DFT results

[DFT (r2SCAN)] Zn3GaAl3 (No. 176): states at the Fermi level = 0.33 per eV per atom
[DFT (r2SCAN)] La2MnGa6 (Fm-3m): states at the Fermi level = 0.34 per eV per atom
[DFT (r2SCAN)] La2MgCu4Al3 (No. 115): states at the Fermi level = 0.67 per eV per atom
[DFT (r2SCAN)] Nb3WCr8 (P3m1): states at the Fermi level = 0.95 per eV per atom
[DFT (r2SCAN)] La2Pd4Sn3 (No. 64): states at the Fermi level = 0.35 per eV per atom
[DFT (r2SCAN)] La2Cu2Al (No. 127): states at the Fermi level = 0.68 per eV per atom
[DFT (r2SCAN)] AgTa4S8 (P63/mmc): states at the Fermi level = 0.40 per eV per atom
[r2SCAN+U] CoIrAsO6 (No. 163): states at the Fermi level = 0.13 per eV per atom
[DFT (r2SCAN)] ordered W0.1875Mo0.8125 (No. 38): states at the Fermi level = 0.48 per eV per atom
[DFT (r2SCAN)] FeRhF (No. 10): states at the Fermi level = 0.51 per eV per atom
[DFT (r2SCAN)] Sc5Zr (P-62m): states at the Fermi level = 1.02 per eV per atom
[DFT (r2SCAN)] Ta5P4 (No. 87): states at the Fermi level = 0.30 per eV per atom
[DFT (r2SCAN)] Ag8InGa4 (No. 12): states at the Fermi level = 0.32 per eV per atom
[DFT (r2SCAN)] Hf6IrTe2 (P-62m): states at the Fermi level = 0.51 per eV per atom
[DFT (r2SCAN)] LiFeVSe3 (No. 11): states at the Fermi level = 0.12 per eV per atom
[DFT (r2SCAN)] Ba4Au2N (P21/m): states at the Fermi level = 0.60 per eV per atom